{"compound": "lead bromide", "space_group": "P63mc", "method": "rev-vdW-DF2", "volume of the unit cell [Å³]": 213.5, "number of atoms in the cell": 6}
{"compound": "CsKRb2Mg4Sb4", "space_group": "I4mm", "method": "r2SCAN+D3(BJ)-ATM+SOC", "cell volume V [Å³]": 806.6, "number of atoms in the cell": 24}
{"compound": "zirconium disulfide", "space_group": "Fm-3m", "method": "DFT-PBEsol", "cell volume [Å³]": 237.1, "number of atoms in the cell": 12}
{"compound": "Ga2AsBi", "space_group": "I-42d", "method": "DFT-r2SCAN", "conventional cell volume (16 atoms) [Å³]": 431.8}
{"compound": "LaIrPtGa2", "space_group": "P4/nmm", "method": "DFT-r2SCAN", "volume of the unit cell (10 atoms) [Å³]": 191.9}
{"compound": "cesium hydroxide", "space_group": "Cmc21", "method": "B3LYP", "unit-cell volume (12 atoms) [Å³]": 366.5}
{"compound": "YNb3O6", "space_group": "Immm", "method": "DFT-r2SCAN", "unit-cell volume (40 atoms) [Å³]": 492.4, "volume per atom [Å³]": 12.31}
{"compound": "TaSi2", "space_group": "I4/mmm", "method": "PET-OMat-S (machine-learned potential)", "conventional cell volume [Å³]": 88.62, "number of atoms in the cell": 6}